Crystal, Space group, Functional, "Unit cell volume (hexagonal axes, Z = 3) [Å³]"
LiTi2Cr6O13, R-3, PBE+U, 749.1